Simulation summary

1. MoAgZn2 in P4/mmm: r²SCAN intraband plasma frequency 5.90 eV, root-mean-square Fermi velocity 8.19 ×10⁵ m/s, product of electrical resistivity ρ and carrier mean free path λ 12.0 ×10⁻¹⁶ Ω m², minimum plasma frequency 5.28 eV, maximum Drude plasma frequency 6.19 eV, ρ × λ (best axis) 11.2 ×10⁻¹⁶ Ω m²
2. PtNi5 in Cm, no. 8: r²SCAN intraband plasma frequency 5.56 eV, root-mean-square Fermi velocity 3.49 ×10⁵ m/s, product of electrical resistivity ρ and carrier mean free path λ 7.68 ×10⁻¹⁶ Ω m², minimum plasma frequency 4.77 eV, maximum Drude plasma frequency 6.22 eV, ρ × λ (best axis) 5.71 ×10⁻¹⁶ Ω m²
3. Sc3NiSi3 in C2/m: r²SCAN intraband plasma frequency 2.45 eV, root-mean-square Fermi velocity 2.88 ×10⁵ m/s, product of electrical resistivity ρ and carrier mean free path λ 24.8 ×10⁻¹⁶ Ω m², minimum plasma frequency 2.13 eV, maximum Drude plasma frequency 2.93 eV, ρ × λ (best axis) 18.3 ×10⁻¹⁶ Ω m²
4. Al2Mn in C2/c, no. 15: r²SCAN intraband plasma frequency 2.97 eV, root-mean-square Fermi velocity 3.82 ×10⁵ m/s, product of electrical resistivity ρ and carrier mean free path λ 23.0 ×10⁻¹⁶ Ω m², minimum plasma frequency 2.28 eV, maximum Drude plasma frequency 3.62 eV, ρ × λ (best axis) 16.5 ×10⁻¹⁶ Ω m²
5. GaRhFeTi in F-43m, no. 216: r²SCAN intraband plasma frequency 0.49 eV, root-mean-square Fermi velocity 1.95 ×10⁵ m/s, product of electrical resistivity ρ and carrier mean free path λ 485 ×10⁻¹⁶ Ω m²
6. PdFe2Zr8 in C2/m, no. 12: r²SCAN intraband plasma frequency 1.96 eV, root-mean-square Fermi velocity 1.93 ×10⁵ m/s, product of electrical resistivity ρ and carrier mean free path λ 27.7 ×10⁻¹⁶ Ω m², minimum plasma frequency 1.58 eV, maximum Drude plasma frequency 2.31 eV, ρ × λ (best axis) 21.8 ×10⁻¹⁶ Ω m²
7. Rb3CaCe3Se8 in R-3m: r2SCAN+rVV10 intraband plasma frequency 0.10 eV, root-mean-square Fermi velocity 0.10 ×10⁵ m/s, product of electrical resistivity ρ and carrier mean free path λ 512 ×10⁻¹⁶ Ω m², minimum plasma frequency 0.01 eV, maximum Drude plasma frequency 0.13 eV, ρ × λ (best axis) 344 ×10⁻¹⁶ Ω m²
8. La8SiP3Cl4 in R-3m: r2SCAN+rVV10 intraband plasma frequency 3.41 eV, root-mean-square Fermi velocity 5.00 ×10⁵ m/s, product of electrical resistivity ρ and carrier mean free path λ 22.6 ×10⁻¹⁶ Ω m², minimum plasma frequency 2.71 eV, maximum Drude plasma frequency 3.72 eV, ρ × λ (best axis) 19.4 ×10⁻¹⁶ Ω m²
9. CuPtTa in Imm2, no. 44: r²SCAN intraband plasma frequency 5.35 eV, root-mean-square Fermi velocity 6.33 ×10⁵ m/s, product of electrical resistivity ρ and carrier mean free path λ 11.3 ×10⁻¹⁶ Ω m², minimum plasma frequency 3.29 eV, maximum Drude plasma frequency 6.82 eV, ρ × λ (best axis) 7.35 ×10⁻¹⁶ Ω m²
10. Sc6Mg5Ag in Cmmm: r²SCAN intraband plasma frequency 3.10 eV, root-mean-square Fermi velocity 3.09 ×10⁵ m/s, product of electrical resistivity ρ and carrier mean free path λ 17.5 ×10⁻¹⁶ Ω m², minimum plasma frequency 2.71 eV, maximum Drude plasma frequency 3.35 eV, ρ × λ (best axis) 15.1 ×10⁻¹⁶ Ω m²
11. SnPtPd2 in P4/mmm, no. 123: r²SCAN intraband plasma frequency 1.91 eV, root-mean-square Fermi velocity 3.38 ×10⁵ m/s, product of electrical resistivity ρ and carrier mean free path λ 48.9 ×10⁻¹⁶ Ω m², minimum plasma frequency 1.84 eV, maximum Drude plasma frequency 2.05 eV, ρ × λ (best axis) 38.7 ×10⁻¹⁶ Ω m²
12. ZnCuRhBa in R3m, no. 160: r²SCAN intraband plasma frequency 4.41 eV, root-mean-square Fermi velocity 5.83 ×10⁵ m/s, product of electrical resistivity ρ and carrier mean free path λ 15.4 ×10⁻¹⁶ Ω m², minimum plasma frequency 2.83 eV, maximum Drude plasma frequency 5.02 eV, ρ × λ (best axis) 12.1 ×10⁻¹⁶ Ω m²
13. Pt4CrY2Ge3 in P-4m2, no. 115: r²SCAN intraband plasma frequency 2.99 eV, root-mean-square Fermi velocity 3.19 ×10⁵ m/s, product of electrical resistivity ρ and carrier mean free path λ 18.7 ×10⁻¹⁶ Ω m², minimum plasma frequency 1.81 eV, maximum Drude plasma frequency 3.43 eV, ρ × λ (best axis) 14.3 ×10⁻¹⁶ Ω m²
14. Ni3AuGe6 in R-3m: r²SCAN intraband plasma frequency 5.29 eV, root-mean-square Fermi velocity 7.41 ×10⁵ m/s, product of electrical resistivity ρ and carrier mean free path λ 13.7 ×10⁻¹⁶ Ω m², minimum plasma frequency 3.51 eV, maximum Drude plasma frequency 5.99 eV, ρ × λ (best axis) 10.9 ×10⁻¹⁶ Ω m²
15. Pd6LiSi4 in P-6m2, no. 187: r²SCAN intraband plasma frequency 3.50 eV, root-mean-square Fermi velocity 5.52 ×10⁵ m/s, product of electrical resistivity ρ and carrier mean free path λ 24.1 ×10⁻¹⁶ Ω m², minimum plasma frequency 3.24 eV, maximum Drude plasma frequency 3.96 eV, ρ × λ (best axis) 18.9 ×10⁻¹⁶ Ω m²
16. NiCuAl in Cmcm: r²SCAN intraband plasma frequency 6.04 eV, root-mean-square Fermi velocity 7.85 ×10⁵ m/s, product of electrical resistivity ρ and carrier mean free path λ 10.9 ×10⁻¹⁶ Ω m², minimum plasma frequency 4.97 eV, maximum Drude plasma frequency 7.19 eV, ρ × λ (best axis) 7.80 ×10⁻¹⁶ Ω m²
17. ZnYTe2 in Amm2, no. 38: r2SCAN+rVV10 intraband plasma frequency 4.15 eV, root-mean-square Fermi velocity 9.48 ×10⁵ m/s, product of electrical resistivity ρ and carrier mean free path λ 27.2 ×10⁻¹⁶ Ω m², minimum plasma frequency 1.06 eV, maximum Drude plasma frequency 5.24 eV, ρ × λ (best axis) 17.2 ×10⁻¹⁶ Ω m²
18. Nb3MoGa2C2 in P3m1: r²SCAN intraband plasma frequency 4.14 eV, root-mean-square Fermi velocity 4.77 ×10⁵ m/s, product of electrical resistivity ρ and carrier mean free path λ 15.5 ×10⁻¹⁶ Ω m², minimum plasma frequency 1.85 eV, maximum Drude plasma frequency 4.90 eV, ρ × λ (best axis) 11.4 ×10⁻¹⁶ Ω m²
19. InRu2La6 in C2/m, no. 12: r²SCAN intraband plasma frequency 2.95 eV, root-mean-square Fermi velocity 3.30 ×10⁵ m/s, product of electrical resistivity ρ and carrier mean free path λ 19.4 ×10⁻¹⁶ Ω m², minimum plasma frequency 2.76 eV, maximum Drude plasma frequency 3.07 eV, ρ × λ (best axis) 17.6 ×10⁻¹⁶ Ω m²
20. La2Pt4Al3Ge in P-4m2: r²SCAN intraband plasma frequency 4.30 eV, root-mean-square Fermi velocity 5.11 ×10⁵ m/s, product of electrical resistivity ρ and carrier mean free path λ 14.2 ×10⁻¹⁶ Ω m², minimum plasma frequency 2.53 eV, maximum Drude plasma frequency 4.95 eV, ρ × λ (best axis) 10.9 ×10⁻¹⁶ Ω m²
21. RuCoY2Si2 in P-4m2, no. 115: r²SCAN intraband plasma frequency 3.24 eV, root-mean-square Fermi velocity 4.13 ×10⁵ m/s, product of electrical resistivity ρ and carrier mean free path λ 20.0 ×10⁻¹⁶ Ω m², minimum plasma frequency 3.13 eV, maximum Drude plasma frequency 3.47 eV, ρ × λ (best axis) 19.8 ×10⁻¹⁶ Ω m²
22. Mo11Nb4B20 in Immm, no. 71: r²SCAN intraband plasma frequency 5.27 eV, root-mean-square Fermi velocity 5.31 ×10⁵ m/s, product of electrical resistivity ρ and carrier mean free path λ 10.3 ×10⁻¹⁶ Ω m², minimum plasma frequency 4.10 eV, maximum Drude plasma frequency 5.91 eV, ρ × λ (best axis) 8.30 ×10⁻¹⁶ Ω m²
23. BaPdPtSb2 in I4/mmm: r2SCAN+rVV10 intraband plasma frequency 3.72 eV, root-mean-square Fermi velocity 5.99 ×10⁵ m/s, product of electrical resistivity ρ and carrier mean free path λ 23.1 ×10⁻¹⁶ Ω m², minimum plasma frequency 2.46 eV, maximum Drude plasma frequency 4.21 eV, ρ × λ (best axis) 18.2 ×10⁻¹⁶ Ω m²
24. Ga5Pd2Sc5 in Immm, no. 71: r²SCAN intraband plasma frequency 2.64 eV, root-mean-square Fermi velocity 2.71 ×10⁵ m/s, product of electrical resistivity ρ and carrier mean free path λ 20.3 ×10⁻¹⁶ Ω m², minimum plasma frequency 2.40 eV, maximum Drude plasma frequency 2.81 eV, ρ × λ (best axis) 18.2 ×10⁻¹⁶ Ω m²
25. Zn3Ir2Ca3 in Pnma, no. 62: r²SCAN intraband plasma frequency 2.52 eV, root-mean-square Fermi velocity 3.49 ×10⁵ m/s, product of electrical resistivity ρ and carrier mean free path λ 29.3 ×10⁻¹⁶ Ω m², minimum plasma frequency 2.03 eV, maximum Drude plasma frequency 2.75 eV, ρ × λ (best axis) 25.3 ×10⁻¹⁶ Ω m²
26. Bi2AuLa in P4/nmm, no. 129: r2SCAN+rVV10 intraband plasma frequency 4.44 eV, root-mean-square Fermi velocity 7.64 ×10⁵ m/s, product of electrical resistivity ρ and carrier mean free path λ 22.5 ×10⁻¹⁶ Ω m², minimum plasma frequency 2.72 eV, maximum Drude plasma frequency 5.09 eV, ρ × λ (best axis) 18.6 ×10⁻¹⁶ Ω m²
27. SnAgTm in P63mc, no. 186: r²SCAN intraband plasma frequency 2.08 eV, root-mean-square Fermi velocity 5.62 ×10⁵ m/s, product of electrical resistivity ρ and carrier mean free path λ 69.1 ×10⁻¹⁶ Ω m², minimum plasma frequency 1.43 eV, maximum Drude plasma frequency 2.33 eV, ρ × λ (best axis) 56.4 ×10⁻¹⁶ Ω m²
28. Ga5Ag2Ca in Immm, no. 71: r²SCAN intraband plasma frequency 5.18 eV, root-mean-square Fermi velocity 8.95 ×10⁵ m/s, product of electrical resistivity ρ and carrier mean free path λ 17.0 ×10⁻¹⁶ Ω m², minimum plasma frequency 4.72 eV, maximum Drude plasma frequency 5.86 eV, ρ × λ (best axis) 13.7 ×10⁻¹⁶ Ω m²
29. Pt4YSr in F-43m, no. 216: r²SCAN intraband plasma frequency 4.68 eV, root-mean-square Fermi velocity 4.84 ×10⁵ m/s, product of electrical resistivity ρ and carrier mean free path λ 11.7 ×10⁻¹⁶ Ω m²
30. Pd2Pt6In in P42/mnm: r²SCAN intraband plasma frequency 4.52 eV, root-mean-square Fermi velocity 3.49 ×10⁵ m/s, product of electrical resistivity ρ and carrier mean free path λ 9.99 ×10⁻¹⁶ Ω m², minimum plasma frequency 4.45 eV, maximum Drude plasma frequency 4.56 eV, ρ × λ (best axis) 9.63 ×10⁻¹⁶ Ω m²
31. AlZn8Ca3 in R3m, no. 160: r²SCAN intraband plasma frequency 4.43 eV, root-mean-square Fermi velocity 6.17 ×10⁵ m/s, product of electrical resistivity ρ and carrier mean free path λ 16.8 ×10⁻¹⁶ Ω m², minimum plasma frequency 4.42 eV, maximum Drude plasma frequency 4.44 eV, ρ × λ (best axis) 16.1 ×10⁻¹⁶ Ω m²
32. AlTi8Ge2 in C2/m, no. 12: r²SCAN intraband plasma frequency 1.61 eV, root-mean-square Fermi velocity 1.69 ×10⁵ m/s, product of electrical resistivity ρ and carrier mean free path λ 34.7 ×10⁻¹⁶ Ω m², minimum plasma frequency 1.42 eV, maximum Drude plasma frequency 1.76 eV, ρ × λ (best axis) 30.3 ×10⁻¹⁶ Ω m²